Calculated properties

## Ni2Cu5Sn6Sb2 in P-3m1
DFT-r2SCAN results
unit cell volume (Z = 1): 282.8 Å³

## Pt2AuCu in P63/mmc
EAM (force field) results
unit cell volume (Z = 2): 116.4 Å³

## Rh2CoCuAl4 in R-3m
PET-OMat-S (machine-learned potential) results
unit cell volume (hexagonal axes): 313.6 Å³
number of atoms in the cell: 24

## Cs2Mn3S4 in C222
DFT-r2SCAN results
unit cell volume: 474.1 Å³
number of formula units Z: 2
volume per atom: 26.34 Å³